{"formula": "monoclinic Rb2CeSnS4", "sg": "#10", "xc": "r²SCAN+rVV10", "volume of the conventional unit cell [Å³]": 226.9, "number of atoms in the cell": 8}
{"formula": "tetragonal Y5Ir2Bi", "sg": "#140", "xc": "r2SCAN", "volume of the conventional unit cell [Å³]": 831.7, "number of formula units Z": 4}
{"formula": "rhombohedral CoPd3", "sg": "#166", "xc": "SevenNet-0 (machine-learned potential)", "volume of the conventional unit cell (hexagonal axes, 12 atoms) [Å³]": 175.5}
{"formula": "cubic KIn2Ga", "sg": "#216", "xc": "SCAN", "volume of the conventional unit cell [Å³]": 414.8, "number of atoms in the cell": 16, "volume per atom [Å³]": 25.93}
{"formula": "rhombohedral Ag3Pd3Sn2", "sg": "#160", "xc": "r2SCAN", "volume of the conventional unit cell (hexagonal axes, 24 atoms) [Å³]": 413.8, "volume per atom [Å³]": 17.24}
{"formula": "rhombohedral InNbF6", "sg": "#148", "xc": "r²SCAN+rVV10", "volume of the conventional unit cell (hexagonal axes) [Å³]": 420.2, "number of formula units Z": 3}
{"formula": "tetragonal K2Li2SSe", "sg": "#99", "xc": "PET-MAD-S 1.6 (machine-learned potential)", "volume of the conventional unit cell (6 atoms) [Å³]": 137.7}
{"formula": "SrWF6", "sg": "Fm-3m", "xc": "PBEsol", "volume of the conventional unit cell (32 atoms) [Å³]": 660.4}
{"formula": "AlSb(BO3)2", "sg": "R-3", "xc": "rev-vdW-DF2", "volume of the conventional unit cell (hexagonal axes) [Å³]": 301.2, "number of formula units Z": 3}
{"formula": "Hf3Zr3C4", "sg": "P3m1", "xc": "MACE-MPA-0 (machine-learned potential)", "volume of the conventional unit cell [Å³]": 154.4, "number of atoms in the cell": 10, "volume per atom [Å³]": 15.44}
{"formula": "Mg8Hg8Zn15BeSe32", "sg": "P-4", "xc": "HSEsol", "volume of the conventional unit cell [Å³]": 1567, "number of formula units Z": 1, "volume per atom [Å³]": 24.48}
{"formula": "Ag3InGa2O6", "sg": "C2/m", "xc": "r²SCAN+D4", "volume of the conventional unit cell (24 atoms) [Å³]": 304.6}
{"formula": "Fr3(HSeO4)(SeO4)", "sg": "Cm", "xc": "r2SCAN", "volume of the conventional unit cell [Å³]": 578.5, "number of formula units Z": 2}
{"formula": "orthorhombic Pb3ZnSTeSe2", "sg": "#38", "xc": "PBEsol", "volume of the conventional unit cell (Z = 2) [Å³]": 446.7}
{"formula": "Zr3AsTe3", "sg": "P63/m", "xc": "r²SCAN+rVV10", "volume of the conventional unit cell [Å³]": 402.5, "number of formula units Z": 2}
{"formula": "cubic TiPtNiGa", "sg": "#216", "xc": "PBEsol", "volume of the conventional unit cell [Å³]": 219.9, "number of formula units Z": 4}
{"formula": "monoclinic ordered Ba0.375Sr0.625Sn2", "sg": "#6", "xc": "PET-OMAD-S (machine-learned potential)", "volume of the conventional unit cell [Å³]": 768.0, "number of atoms in the cell": 24}
{"formula": "orthorhombic Ca2CuAuZn4Sn2", "sg": "#38", "xc": "r2SCAN", "volume of the conventional unit cell (Z = 2) [Å³]": 413.4}
{"formula": "trigonal TaWTi2C4", "sg": "#156", "xc": "SOGGA", "volume of the conventional unit cell (Z = 1) [Å³]": 84.74, "volume per atom [Å³]": 10.59}
{"formula": "tetragonal La2ScCu", "sg": "#99", "xc": "PBEsol", "volume of the conventional unit cell (Z = 1) [Å³]": 100.6}
{"formula": "monoclinic Pd6In3Sn5", "sg": "#8", "xc": "r2SCAN", "volume of the conventional unit cell [Å³]": 589.8, "number of formula units Z": 2, "volume per atom [Å³]": 21.06}
{"formula": "orthorhombic indium(II) sulfide", "sg": "#62", "xc": "r2SCAN", "volume of the conventional unit cell [Å³]": 429.9, "number of formula units Z": 8}
{"formula": "orthorhombic WVO4", "sg": "#30", "xc": "RPBE", "remark": "doubtful", "volume of the conventional unit cell [Å³]": 133.9, "number of atoms in the cell": 12}
{"formula": "HfZrPd3", "sg": "C2/m", "xc": "r2SCAN", "volume of the conventional unit cell [Å³]": 349.4, "number of atoms in the cell": 20, "volume per atom [Å³]": 17.47}